First-principles data

monoclinic C₃H₅CdCl₃N₂ in C2/c, #15 was studied in r2SCAN+rVV10, where its energy separation between the two highest valence bands equals 0.00 eV.
Within r2SCAN meta-GGA, rhombohedral ZnTiF₆ in R-3, #148 is found to have an average electron effective mass of 24.00 m0.
The P_{Ge} defect in orthorhombic BaGe₂ in Pnma, #62 (4c site (0.2, 0.25, 0.46), most favorable growth conditions for this defect) was studied in r2SCAN with HSE06 band edges (remark: further charges may be stable), where its defect formation energy of the +1 charge state for EF at the valence band edge equals -0.11 eV and its defect formation energy of the -1 charge state for EF at the valence band edge equals 1.70 eV.
Within r2SCAN meta-GGA, monoclinic La₂AuC₂ in C2/c, #15 is found to have an average Bader charge of La of 1.67 e, an average Bader charge of Au of -1.19 e and an average Bader charge of C of -1.07 e.
monoclinic Ag₄SF₂ in P2/m, #10 was studied in r2SCAN meta-GGA, where its free-carrier plasma frequency equals 2.18 eV, its square root of the mean-square Fermi velocity equals 3.99 ×10⁵ m/s, its resistivity–mean free path product (ρλ) equals 46.2 ×10⁻¹⁶ Ω m², its ωp,min equals 0.60 eV, its maximum plasma frequency equals 2.71 eV and its product of bulk resistivity and mean free path (ρ0λ) along the optimal axis equals 27.5 ×10⁻¹⁶ Ω m².
The Oᵢ defect in monoclinic PdGeO₄ in C2/m, #12 was studied in HSE06 hybrid DFT, where its (+/0) level relative to the valence band maximum equals 0.99 eV and its (+/0) level's depth below the conduction band minimum equals 2.12 eV.
The V_{Te}[0] defect (site 2 of 7) in rhombohedral CdHg₆Te₇ in R3m, #160 (42-site supercell) was studied in DFT (PBEsol), where its mean radial displacement of the defect's first coordination shell (positive outward) equals 0.010 Å and its largest displacement of a host atom equals 1.624 Å.
Within HSE06 hybrid DFT, monoclinic ordered Ga₀.₇₅Al₀.₂₅Sb in Cm, #8 is found to have a calculated minimum direct band gap of 1.017 eV.
Within r2SCAN+rVV10, a-SiAlMgSrON (18.6 at.% Si, 10.2 at.% Al, 10.2 at.% Mg, 5.3 at.% Sr, 31.2 at.% O and 24.5 at.% N) (remark: a learned potential made the glass) is found to have a site-averaged Al Born charge of 2.63 e, a site-averaged Mg Born charge of 2.03 e, a site-averaged N Born charge of -2.26 e, a site-averaged O Born charge of -1.94 e, a site-averaged Si Born charge of 2.97 e and a site-averaged Sr Born charge of 2.49 e.
Within DFT (PBEsol), orthorhombic Sr₂Zn₃Ge in Pmm2, #25 (remark: without LO-TO splitting) is found to have a top zone-centre optical mode of 216 cm-1.
Within a dielectric-dependent hybrid + spin-orbit coupling, BaTiO₃/LaScO₃ on a (001) BaTiO₃ substrate is found to have a valence band offset of the first layer with respect to the second layer of 0.210 eV, a calculated Eg(first layer) of 3.19 eV and a calculated Eg(second layer) of 6.20 eV.
The Mg_{Ti}–Mg_{Ti} center in rutile (TiO₂) was studied in r2SCAN meta-GGA (remark: sensitive to the host's soft mode; the host may rearrange around Mg_Ti–Mg_Ti(0)), where its metastable (0/−) level relative to the valence band maximum equals -0.03 eV.
The Ta_{Y} defect in AlB2-type YB₂ (on 1 of 8 sublattice sites) was studied in WC, where its density of electronic states g(E) within roughly 0.4 eV on either side of the Fermi level equals 0.279 states/eV per atom.
rhombohedral Sr₄N₂AtBr in R-3m, #166 was studied in r2SCAN + spin-orbit coupling, where its valence-band spin splitting Δv equals 0.00 meV, its VB spin-splitting coefficient α equals 0.00 eV Å, its CB spin splitting equals 0.00 meV and its spin-splitting coefficient αCB equals 0.00 eV Å.
Within Boltzmann equation in r2SCAN, LuCuO2 in P63/mmc is found to have a coherence fraction κC/(κP + κC) at room temperature from r2SCAN BTE calculations of 0.62 %, a κL,max/κL,min at room temperature (r2SCAN, BTE) of 1.08, a smallest eigenvalue of the κL tensor at room temperature (r2SCAN-BTE) of 19.88 W/(m·K), a mean relative phonon linewidth at room temperature (BTE, r2SCAN) of 1.47 % and an average lattice thermal conductivity at room temperature (r2SCAN) of 20.4 W/(m·K).
orthorhombic La₂CuTe in Cmcm, #63 was studied in r2SCAN+rVV10 (remark: metallic, and in good metals electrons carry most of the heat), where its B/G equals 2.39, its compressional wave velocity equals 3.61 km s⁻¹, its speed of sound (transverse waves) equals 1.87 km s⁻¹, its average acoustic velocity equals 2.10 km s⁻¹, its Debye temperature equals 203 K and its minimum phonon thermal conductivity equals 0.43 W/(m·K).